Within phonons at Γ and the response to a field (r²SCAN), Ba2ZnTeO6 (Fm-3m) (temperature: 300, bands: hse06, carriers: electrons, doping: 19) is found to have a static permittivity, as AMSET was given it of 18.3 and a polar phonon's effective energy of 50 meV.
Within r²SCAN+U, Ca2TaWO6 (P21/c, monoclinic) (absolute temperature 300 K) is found to have a frequency below which heat is carried (50%) of 67 cm-1 and a frequency below which heat is carried (90%) of 193 cm-1.
Within r2SCAN meta-GGA, V12RhSi3 (Pmmm, orthorhombic) is found to have a width of hyperbolic range of 0.00 eV and a mean interband ε2 from 800 to 2500 nm of 65.
Mg2FeTeO6 (P1) was studied in r²SCAN+U, where its mean electron mass equals 0.45 electron masses.